First-principles data

[BEEF-vdW] Ba2CoZnO2S2 in P3m1, trigonal (remark: another spin order may be lower): total magnetic moment = 3.00 μB/formula unit
[r2SCAN+D3(BJ)] osmium tetrachloride in Cmmm, orthorhombic: total magnetic moment = 0.00 μB/formula unit
[PBE+U] potassium nickel oxide K3NiO3 in C2/m, monoclinic: total magnetic moment = 0.00 μB/formula unit
[PBEsol] vanadium niobium oxide VNbO4 in Pmma, orthorhombic (remark: another spin order may be lower): total magnetic moment = 1.96 μB/formula unit
[HSE06+D3] Pb2HgO2F2 in C2/m, monoclinic: total magnetic moment = 0.00 μB/formula unit
[r2SCAN] scandium hafnium nitride ScHf2N in R-3m, rhombohedral: total magnetic moment = 0.00 μB/formula unit
[r2SCAN+rVV10] RbAu2 in Pmma: total magnetic moment = 0.00 μB/formula unit
[r2SCAN+rVV10] silver gold selenide AgAuSe in Pbcm, orthorhombic: total magnetic moment = 0.00 μB/formula unit
[PBE] V4Ni4Si5P2 in I4/mmm: total magnetic moment = 0.00 μB/formula unit
[r2SCAN+D3] hafnium zirconium sulfide HfZrS6 in Pm, monoclinic: total magnetic moment = 0.00 μB/formula unit
[r2SCAN+rVV10] radium palladium phosphide RaPd2P in P4/nmm, tetragonal: total magnetic moment = 0.00 μB/formula unit
[WC] gadolinium indium nitride GdInN2 in R-3m, rhombohedral (remark: another spin order may be lower): total magnetic moment = 7.0 μB/formula unit
[r2SCAN] CuMg4O5 in I4/mmm: total magnetic moment = 1.0 μB/formula unit
[r2SCAN+rVV10] Sn5SbTe4 in R-3m: total magnetic moment = 0.00 μB/formula unit
[HSE06] lead palladium oxide in Imma, orthorhombic: total magnetic moment = 0.00 μB/formula unit
[r2SCAN] Sc3P2S in P63/mmc: total magnetic moment = 0.00 μB/formula unit
[r2SCAN] aluminum sulfide in Imm2, orthorhombic: total magnetic moment = 0.00 μB/formula unit
[r2SCAN+rVV10] sodium niobium telluride NaNbTe2 in P63/mmc, hexagonal: total magnetic moment = 0.00 μB/formula unit
[r2SCANh] sodium orthoantimonate in P2/c, monoclinic: total magnetic moment = 0.00 μB/formula unit
[r2SCAN+D3(BJ)] ZrVN2 in Pmma (remark: another spin order may be lower): total magnetic moment = 1.19 μB/formula unit
[r2SCAN+U+rVV10] Sn2VO6 in Pnnm (remark: the magnetic order is undecided): total magnetic moment = 1.00 μB/formula unit
[PBEsol] W-Co compound WCo3 in P-6m2, hexagonal (remark: other calculations of this phase find no net moment): total magnetic moment = 3.80 μB/formula unit
[r2SCAN] FePS in Pmn21, orthorhombic: total magnetic moment = 0.00 μB/formula unit
[r2SCAN+rVV10] CuC2O2N4H in P212121: total magnetic moment = 0.00 μB/formula unit